Within PBEsol, MgRuPdIn [F-43m] (-2.4% biaxial (111) strain at constant perpendicular cell length) is found to have a lowest optical phonon at the zone centre (negative if imaginary) of 168.6 cm⁻¹. Ba4PtP [P2/m] (-0.5% (010) biaxial strain) was studied in r²SCAN, where its lowest optical phonon at the zone centre (negative if imaginary) equals 46.53 cm⁻¹. Al3AsSb2 [I-4m2] ([001] axis strained uniaxially by +1.5%) was studied in PBEsol, where its lowest optical phonon at the zone centre (negative if imaginary) equals 59.14 cm⁻¹, its mean lattice thermal conductivity at 300 K equals 28.24 W/(m K), its lattice thermal conductivity across the c axis at 300 K equals 30.61 W/(m K) and its mean lattice thermal conductivity at 300 K with a single isotope of each element equals 28.74 W/(m K). CaSF [C2/m] (in the BaSF lattice) was studied in SOGGA, where its lowest optical phonon at the zone centre (negative if imaginary) equals -60.41 cm⁻¹. Within EAM (force field), CoNi4Au3 [Cmmm] is found to have a lowest optical phonon at the zone centre (negative if imaginary) of 60.72 cm⁻¹. ZnTlAlSeTe3 [P1] was studied in HSE12, where its lowest optical phonon at the zone centre (negative if imaginary) equals 52.58 cm⁻¹. rocksalt titanium(IV) carbide [Fm-3m] (+1.5% uniaxial deformation along [110], cell otherwise fixed) was studied in r²SCAN, where its lowest optical phonon at the zone centre (negative if imaginary) equals 484.1 cm⁻¹. Within GFN1-xTB (tight binding), wurtzite indium monoarsenide ([0001] axis strained uniaxially by +1.6%) is found to have a lowest optical phonon at the zone centre (negative if imaginary) of 16.86 cm⁻¹. AgAuCl4 (silver tetrachloroaurate) [C2/c] (+2% (001) biaxial strain) was studied in PET-OMAD-S+D3(BJ) (machine-learned potential), where its lowest optical phonon at the zone centre (negative if imaginary) equals 29.42 cm⁻¹. NiPt3 [Pm-3m] (in the TaPt3 lattice) was studied in PBEsol, where its lowest optical phonon at the zone centre (negative if imaginary) equals 96.07 cm⁻¹. V2AlC MAX phase [P63/mmc] was studied in r²SCAN, where its lowest optical phonon at the zone centre (negative if imaginary) equals 111.6 cm⁻¹. Y3As2 [R-3m] was studied in MACE-MPA-0 (machine-learned potential), where its lowest optical phonon at the zone centre (negative if imaginary) equals 75.36 cm⁻¹.